Simulation summary

Formula & Space group & Case & Theory & Remark & Result \\
\hline
V$_{3}$OF$_{11}$ & P1 & - & r²SCAN+U+rVV10 & - & computed least direct gap 1.82 eV \\
Sn$_{4}$CuAg$_{4}$Au & Pm & biaxial ε$_{∥}$ = +0.5%, (100) plane & SevenNet-l3i5 (machine-learned potential) & - & energy relative to the unstrained cell 0.144 meV/atom; mean in-plane stress, positive in tension 0.213 GPa \\
LuNaTe$_{2}$ & R$\bar{3}$m & - & r²SCAN+rVV10 & - & energy of formation -1.49 eV per atom \\
Ni$_{2}$CuO$_{4}$ & Fd$\bar{3}$m & - & r²SCAN+U & - & elastic constant (C11) 203 GPa; elastic constant (C12) 179 GPa; elastic constant (C44) 60.5 GPa \\
Ca2(BO3)Cl & P21/c & - & DFT (r2SCAN) & - & vibrational free energy (50 K) 77 meV/atom; vibrational free energy (100 K) 76 meV/atom; vibrational free energy (200 K) 66 meV/atom; vibrational free energy (298 K) 49 meV/atom; vibrational free energy (600 K) -37 meV/atom; vibrational free energy (1000 K) -205 meV/atom \\
InGaS2Se & Cm & As substituting for S (next to 1 Ga and 2 In), 1 in 12 & SevenNet-0+D3(BJ) (machine-learned potential) & - & substitution energy 1.23 eV \\
a-Zr$_{33.33}$O$_{66.67}$ (at.%) & - & Lu at the Zr position (Lu$_{Zr}$) & hybrid DFT (HSE06) & this method missed its lab check; a learned potential made the glass & standard deviation over sites of the vertical level above valence band (charge 0 to -1) 0.31 eV \\
SrSiTeO$_{6}$ & P312 & - & DFT (r2SCAN) & - & mean electron mass 0.57 electron masses \\
ordered Ba0.5Ca0.5SnO3 & P4/mmm & - & MACE-MPA-0 (machine-learned potential) & - & elastic constant C44 69.53 GPa; Poisson's ratio (Hill average) 0.262; longitudinal speed of sound in a polycrystal 6.417 km/s; transverse speed of sound in a polycrystal 3.642 km/s; elastic Debye temperature 499.7 K \\
GaCaN & P4/nmm & - & DFT (r2SCAN) & - & resistivity times mean free path along worst axis 96.8 ×10⁻¹⁶ Ω m² \\
H-type La2Si2O7 & P-1 & - & DFT (r2SCAN) & - & nearest neighbours (Si–O) 1.59 Å; nearest neighbours (La–O) 2.30 Å \\
Pt$_{7}$SrBa$_{2}$B$_{2}$ & R$\bar{3}$m & - & DFT (r2SCAN) & - & quadrupole coupling size (Sr) 83.5 MHz; highest NQR line (Sr) 13.9 MHz; field gradient's asymmetry (B) 0.00 \\
LaTeO3F & P-1 & +1% uniaxial strain along [100], other dimensions held & DFT (PBEsol) & without LO-TO splitting & top optical phonon 762 cm⁻¹ \\
AgLa$_{4}$N & Pmmn & - & DFT (r2SCAN) & - & unscreened plasma energy of free electrons 2.41 eV; least unscreened plasma energy over polarisations 2.18 eV; lowest plasmon 10.26 eV; plasmonic quality −ε1/ε2 at 633 nm 0.30; sunlight absorbed by an opaque piece 44 %; daylight through a 10 nm film 37 % \\
ScHf5N5 & C2/m & - & DFT (LDA) & - & density 12.63 g/cm³; energy above competing phases 4 meV/atom; states at Fermi level 0.32 per eV per atom \\
C$_{9}$H$_{12}$CuN$_{2}$O$_{7}$ & P$\bar{1}$ & - & r²SCAN+rVV10 & - & electrons per atom (filled shells, N 2p) 3.8; band centre from the valence band top (filled shells, N 2p) -5.51 eV; electrons per atom (filled shells, H 1s) 0.5; band centre from the valence band top (filled shells, H 1s) -6.55 eV; electrons per atom (filled shells, Cu 3d) 9.2; band centre from the valence band top (filled shells, Cu 3d) -1.86 eV \\
Ga$_{2}$Zn$_{2}$Ba$_{3}$ & C2/m & - & DFT (r2SCAN) & - & states at the Fermi level 0.78 per eV per atom \\
praseodymium metaphosphate (PrP$_{3}$O$_{9}$) & C222$_{1}$ & - & DFT (r2SCAN) & - & distance to the next valence band 0.00 eV \\
Nb$_{4}$GeC$_{2}$P & P$\bar{6}$m2 & - & DFT (r2SCAN) & - & bulk modulus 218 GPa \\
cubic potassium cadmium fluoride & Pm$\bar{3}$m & - & PBEsol+D3 & - & energy of formation -2.68 eV per atom \\
SnCs$_{2}$Br$_{3}$ClI$_{2}$ & Fmm2 & - & rVV10 & doubtful: it includes the strain energy of another functional's geometry & energy of mixing from Cs2SnBr4I2 and Cs2SnCl4I2 in the I4/mmm structure 2.921 meV/atom \\
V$_{3}$NaCs$_{2}$F$_{12}$ & R$\bar{3}$ & - & r²SCAN+U & - & net moment 0.33 μB per atom \\
Rh$_{2}$LaAs & Cmcm & - & DFT (r2SCAN) & - & unscreened plasma energy of free electrons 3.10 eV; least unscreened plasma energy over polarisations 2.52 eV; lowest plasmon 12.28 eV; sunlight absorbed by an opaque piece 47 %; daylight through a 10 nm film 24 %; width of hyperbolic range 0.00 eV \\
UNi4In & F-43m & +1% uniaxial strain along [110] & SevenNet-0 (machine-learned potential) & - & energy relative to the unstrained cell 0.342 meV/atom; uniaxial stress, positive in tension 0.740 GPa \\